Simulation summary

## LaAu7O12 [Im-3]
DFT (r2SCAN) results
volume: 12.7 Å³/atom

## monoclinic CuNb3O8(1 0 -2) surface [P2_1/c, monoclinic]
DFT (r2SCAN) results
surface energy: 0.90 J/m2

## rhombohedral InAlO3 [R3c, rhombohedral], Mg at the Al position, on 1 of 8 sublattice sites
DFT (PBEsol) results
calculated widest gap near the Fermi level: 2.482 eV
calculated gap between filled and empty levels: 0.000 eV

## CaAuGa6 [P4/mmm], (101) surface, ending in half a plane of Ca over Ga
DFT (r2SCAN) results
outer atoms move out from slab middle (Ca): -0.46 Å

## YPd5Ga2 [I4/mmm]
DFT (r2SCAN) results
bulk modulus: 146 GPa

## rhombohedral Ba2BiCl [R-3m, rhombohedral]
r2SCAN+rVV10 results
energy above hull: 96 meV/atom
cohesive energy: 3.91 eV/atom
density: 5.45 g/cm³
formation energy with spin-orbit coupling: -1.829 eV/atom

## tetragonal Ti2CoNi [P4/mmm, tetragonal]
DFT (r2SCAN) results
quadrupole coupling size (Co): 1.09 MHz
highest NQR line (Co): 0.233 MHz
field gradient Vzz (Ni): -0.74 ×10²¹ V/m²
field gradient's asymmetry (Ni): 0.00
quadrupole coupling size (Ni): 2.89 MHz
highest NQR line (Ni): 1.44 MHz

## monoclinic Zr3Pd4Cu2 [C2/m, monoclinic]
DFT (r2SCAN) results
nearest neighbours (Cu–Cu): 2.65 Å
nearest neighbours (Zr–Pd): 2.72 Å

## orthorhombic Hg3InI4(1 1 3) surface [Cmcm, orthorhombic]
r2SCAN+rVV10 results
surface energy: 0.21 J/m2

## Ti4RhAg, (110) film, thickness ≈ 8 Å, Ir substituted for the outermost Rh
hybrid DFT (HSE06) results
calculated band gap: 0.00 eV

## orthorhombic CaIrGe [Pnma, orthorhombic]
DFT (r2SCAN) results
unscreened plasma energy of free electrons: 3.58 eV
least unscreened plasma energy over polarisations: 2.47 eV
lowest plasmon: 16.36 eV
sunlight absorbed by an opaque piece: 50 %
daylight through a 10 nm film: 34 %
width of hyperbolic range: 0.00 eV

## orthorhombic Sc2Fe2Ga [Immm, orthorhombic]
DFT (r2SCAN) results
field gradient Vzz (Ga): 12.3 ×10²¹ V/m²
field gradient's asymmetry (Ga): 0.36
quadrupole coupling size (Ga): 50.7 MHz
highest NQR line (Ga): 25.9 MHz